Simulation summary

At the r²SCAN level, CaPaNi2P2 in P-3m1 shows a unscreened plasma energy of free electrons of 1.94 eV, a least unscreened plasma energy over polarisations of 1.07 eV, a lowest plasmon of 17.06 eV, a sunlight absorbed by an opaque piece of 54 %, a daylight through a 10 nm film of 26 % and a width of hyperbolic range of 0.00 eV. According to r²SCAN, La3PdGa10 in Pmmm has a unscreened plasma energy of free electrons of 3.29 eV, a least unscreened plasma energy over polarisations of 1.95 eV, a lowest plasmon of 13.54 eV, a sunlight absorbed by an opaque piece of 43 %, a daylight through a 10 nm film of 21 % and a width of hyperbolic range of 0.00 eV.